DFT results

formula  symmetry  theory  result
orthorhombic Nb3O7F  Pmmn  HSE  cell volume 268.0 Å³; number of atoms in the cell 22
tetragonal LiH2N  P-421m  rVV10  cell volume 60.71 Å³; number of atoms in the cell 8; volume per atom 7.589 Å³
rhombohedral HgPbSTe  R3m  HSE  unit-cell volume (hexagonal axes) 424.7 Å³; number of atoms in the cell 12
tetragonal Ba3SrNi4Si4  I4mm  GGA-PBEsol  unit-cell volume 596.2 Å³; number of formula units Z 2
hexagonal Hf2Al3C4  P63/mmc  GGA-PBEsol  cell volume V (Z = 2) 209.1 Å³
CdI2-type VI2  P-3m1  r²SCAN  unit cell volume 102.5 Å³; number of atoms in the cell 3; volume per atom 34.18 Å³
ε-hafnium dihydride  -  r²SCAN  cell volume V 51.66 Å³; number of formula units Z 2
trigonal MoWN2  P-3m1  r²SCAN  cell volume (16 atoms) 160.1 Å³
rhombohedral potassium bismuthate  R-3c  GGA-PBE  volume of the conventional unit cell (hexagonal axes, Z = 6) 461.5 Å³
orthorhombic Ta2NbW5  Pmm2  r²SCAN  unit-cell volume (Z = 1) 135.1 Å³; volume per atom 16.88 Å³
monoclinic TeOF2  P21  r2SCAN+rVV10  cell volume 233.9 Å³; number of atoms in the cell 16
CuAu-I-type MnPd  -  HSE  volume of the unit cell 30.97 Å³; number of formula units Z 1
rhombohedral cobalt carbonate  R-3c  vdW-DF-cx  unit-cell volume (hexagonal axes) 273.9 Å³; number of atoms in the cell 30; volume per atom 9.130 Å³
hexagonal Ni4SiB  P-6  r²SCAN  unit-cell volume 174.6 Å³; number of formula units Z 3
V2CrCoIr2Al2  P-4m2  r²SCAN  volume of the conventional unit cell (8 atoms) 104.7 Å³
tetragonal Na2BrCl  P4/mmm  rev-vdW-DF2  unit cell volume 96.60 Å³; number of formula units Z 1
tetragonal CaZn4Te5  I-4m2  DFT-LDA  unit cell volume 590.7 Å³; number of atoms in the cell 20
K2GeClBr3  Immm  MACE-MPA-0 (machine-learned potential)  unit cell volume (Z = 2) 494.5 Å³; volume per atom 35.32 Å³
kappa-carbide Co3AlC  -  GGA-PBEsol  cell volume V 50.31 Å³; number of formula units Z 1
tetragonal EuRuRhP2  I-4m2  r²SCAN  conventional cell volume (Z = 2) 177.3 Å³
KLa6O9  R-3m  r²SCAN  volume of the conventional unit cell (hexagonal axes, 48 atoms) 894.2 Å³
monoclinic SiGe3O8  C2  GGA-PBE  cell volume (24 atoms) 373.5 Å³
monoclinic Sc3InN4  C2/m  GGA-PBE  unit-cell volume 190.6 Å³; number of formula units Z 2; volume per atom 11.91 Å³
orthorhombic aluminum oxyfluoride  Pmmn  HSE06+D3  conventional cell volume 58.38 Å³; number of formula units Z 2